At the r2SCAN with spin–orbit coupling level, In3Rh (P42/mnm) (remark: The undoped crystal's own electrons and holes change the coefficient by 10 μV/K or more up to 10²¹ per cm³ at 300 K, up to 10²¹ at 600 K and up to 10²¹ at 900 K, and the second set's often at heavier doping and lower temperature too. Those values, of which some even have their sign reversed, hang on the overlap, and on giving electrons and holes the same relaxation time. HSE06 gives these bands no gap) shows an intrinsic thermopower at room temperature of -2 μV K⁻¹, an intrinsic thermopower at 600 K of -6 μV K⁻¹ and an intrinsic thermopower at 900 K of -16 μV K⁻¹.
At the r2SCAN with spin–orbit coupling level, n-type carriers in HfMgN2 (I41/amd) shows a maximum S²σ/τ at room temperature of 3.4 ×10¹⁰ W/(m K² s), a maximum S²σ/τ at 600 K of 9.3 ×10¹⁰ W/(m K² s) and a maximum S²σ/τ at 900 K of 17 ×10¹⁰ W/(m K² s).
According to DFT-PBEsol, BiHgLiF6 (P3) (uniaxial strain ε = +1% along [0001]) has a cell volume per atom of 12 A^3/atom.
According to DFT-r2SCAN, the AlNiTa(100) surface (F-43m) (spin polarisation off) (remark: may be polar) has a surface energy per unit area of 2.6 J m⁻².
According to DFT-r2SCAN, AlMo2V3 (P4/mmm) has a reflectivity for light of wavelength 450 nm of 55 %, a reflectivity for light of wavelength 550 nm of 60 %, a reflectivity for light of wavelength 633 nm of 63 % and a reflectivity for light of wavelength 650 nm of 64 %.
According to DFT-r2SCAN, V5Tl3O14 (P31m) has a maximum longitudinal piezoelectric modulus e of 0.84 C/m2, a largest longitudinal piezoelectric modulus d of 21.6 pC/N, a highest piezoelectric d constant for shear deformation of 43.2 pC/N, an absolute value of the hydrostatic piezoelectric modulus d_h of 14.3 pC/N, a max. longitudinal piezo voltage constant g of 165 mV m/N and a highest thickness coupling coefficient k_t² of 6.2 %.
According to DFT-r2SCAN, Np3AgLi4Se8 (R-3m) has a first-neighbor distance r(Li–Se) of 2.82 Å, a first-neighbor distance r(Np–Se) of 2.86 Å and a first-neighbor distance r(Ag–Se) of 2.90 Å.
At the DFT-PBEsol level, Cu4NiHo (P-6m2) (wavelength: 555, thickness: 200) shows a b* of 4, a chroma of 5, an α_sol (flat surface) of 31 %, a light transmittance τ_v of a layer of thickness 200 nm under daylight illumination of 0.00 %, a width of the hyperbolic energy window of 0.00 eV and a polarization-dependent reflectance difference (555 nm) of 5 points.
According to DFT-r2SCAN, Ag3YOBr3Cl (P4/nmm) has a G of 14 GPa and an E-modulus of 38 GPa.
According to DFT-r2SCAN, hauerite (MnS2) (Pa-3) (for T = 300 K) has a third-order anharmonic force in classically sampled thermal configurations as a percent of the harmonic force of 21, a four-phonon percentage of the total scattering rate of heat-carrying phonons of 6 and a wave-like tunneling share of κ_L in percent of 5.
According to DFT-r2SCAN, Al2Ir6B (Fm-3m) has a cell volume per atom of 14 A^3/atom.
According to DFT-r2SCAN, orthorhombic ZnSiN2 has a ρ of 4.91 g/cm³, an energy above the convex hull of competing phases of -206 meV atom⁻¹ and a cohesive energy of 4.90 eV per atom.